DFT results

compound; space group; method; result
cubic neodymium nitride (NdN); Fm-3m; B3LYP; cell volume (Z = 4) 140.4 Å³
rhombohedral Mg2Hg2ZnTe5; R3m; r2SCAN+D4; volume of the unit cell (hexagonal axes, 30 atoms) 989.5 Å³
monoclinic SrCaPtAg; C2; SevenNet-0 (machine-learned potential); "volume of the conventional unit cell 215.8 Å³; number of formula units Z 2"
clausthalite (lead selenide); -; rVV10; unit cell volume (8 atoms) 244.5 Å³
rhombohedral Pd3HfSe5; R3; hybrid DFT (HSE06); "unit cell volume (hexagonal axes) 528.7 Å³; number of formula units Z 3"
antiperovskite Ca3NSb; -; AM05; unit cell volume (5 atoms) 111.7 Å³
tetragonal Si2GeC; P-4m2; PET-OMat-S (machine-learned potential); "unit cell volume (4 atoms) 61.35 Å³; volume per atom 15.34 Å³"
cubic Mg3SiO; Pm-3m; r2SCAN0; "cell volume V (Z = 1) 71.83 Å³; volume per atom 14.37 Å³"